1. Ni2ZnSi in Fm-3m, #225: PET-OMat-S (machine-learned potential) cell volume 184.0 Å³, number of atoms in the cell 16